crystal  space group  case  method  result  measured
CsCl-type KH  Pm-3m  -2.4% biaxial strain in the (001) plane  DFT (LDA)  lowest optical phonon at the zone centre (negative if imaginary) 532.5 cm⁻¹; mean electronic relative permittivity 3.468; long-wavelength refractive index (mean over directions) 1.862; birefringence (extraordinary less ordinary index) 0.010  unstrained KH (Fm-3m): refractive index 1.453 (at 589 nm, 298 K)
ZrVPb  I4/mmm  -  DFT-PBEsol  lowest optical phonon at the zone centre (negative if imaginary) 58.22 cm⁻¹  -
TiGe  P6_3/mmc  -  DFT (r2SCAN)  lowest optical phonon at the zone centre (negative if imaginary) 116.7 cm⁻¹  -
CsRbAlInO4  P2/m  -  SevenNet-0 (machine-learned potential)  lowest optical phonon at the zone centre (negative if imaginary) -128.5 cm⁻¹  -
SnGe12Si3  P3m1  -3% biaxial strain in the (0001) plane  DFT (r2SCAN)  lowest optical phonon at the zone centre (negative if imaginary) 32.77 cm⁻¹  -
LiRhSSe  R3m  -  DFT-PBEsol  lowest optical phonon at the zone centre (negative if imaginary) 146.9 cm⁻¹  -
Pd6Ge2Si  P-62m  -  MACE-MPA-0 (machine-learned potential)  lowest optical phonon at the zone centre (negative if imaginary) 61.03 cm⁻¹  -
Rb4AuBr3  Cmmm  -  DFT (r2SCAN)  lowest optical phonon at the zone centre (negative if imaginary) 27.03 cm⁻¹; mean electronic relative permittivity 2.670; long-wavelength refractive index (mean over directions) 1.634  -
KRhS2  P-3m1  -  rev-vdW-DF2  lowest optical phonon at the zone centre (negative if imaginary) 110.5 cm⁻¹  -
Mo3IrCuAl3  P3m1  -  PET-OMAD-S (machine-learned potential)  lowest optical phonon at the zone centre (negative if imaginary) 86.05 cm⁻¹  -
Ca2Cu4Te3Se  Cm  -  DFT-PBEsol  lowest optical phonon at the zone centre (negative if imaginary) 38.60 cm⁻¹  -
NaGaSi  P63/mmc  -  PET-MAD-S 1.6 (machine-learned potential)  lowest optical phonon at the zone centre (negative if imaginary) 54.97 cm⁻¹  -